Calculated properties

At the r2SCAN+U level, VF3 (P2_1/c, #14) shows an electron band mass of 13.00 m_0. According to r2SCAN+rVV10, CdCuRbSe2 (Cmme, #67) has an electron band mass of 0.30 m_0. At the r2SCAN meta-GGA level, Hg3PbSe4 (Pmn2_1, #31) shows an electron band mass of 0.83 m_0. According to PBEsol+D3, PbMgCs2Se4 (I-42m, #121) has an electron band mass of 0.75 m_0. According to r2SCAN+rVV10, C19H12BrN (P-1, #2) has an electron band mass of 4.80 m_0. According to r2SCAN-L, Ba2TlNaBr6 (R3, #146) has an electron band mass of 1.20 m_0. At the r2SCAN+rVV10 level, Ba2SiSe4 (Pnma, #62) shows an electron band mass of 0.57 m_0. At the r2SCAN+U level, Fe2NiO4 (P4_122, #91) shows an electron band mass of 11.00 m_0. According to r2SCAN meta-GGA, Bi4Ti3O12 (C2/m) has an electron band mass of 0.69 m_0. According to HSE06 hybrid DFT, InSbF6 (C2/m) (-1.5% uniaxial strain along [100]) has an electron band mass of 0.52 m_0. According to DFT-LDA, NbLi7O6 (R3, #146) has an electron band mass of 2.41 m_0. According to r2SCAN meta-GGA, C24H56BiI9N4 (P-1, #2) (-1.5% uniaxial strain along [010]) (remark: doubtful: the cell isn't fully relaxed) has an electron band mass of 6.69 m_0. According to r2SCAN meta-GGA, Al4In3SbAs6 (Cm, #8) has an electron band mass of 0.08 m_0. At the DFT (PBEsol) level, Zn2Ag3CuSi2S8 (P1, #1) (-1% uniaxial strain along [010]) shows an electron band mass of 0.20 m_0. According to optB88-vdW, BiInCs2I6 (R3, #146) (+0.75% shear strain between [1-100] and [0001]) (remark: doubtful: the result may have an error that comes from the set-up or the analysis) has an electron band mass of 0.14 m_0. At the r2SCAN meta-GGA level, Re6TlSe8Cl3 (P-1, #2) shows an electron band mass of 7.50 m_0.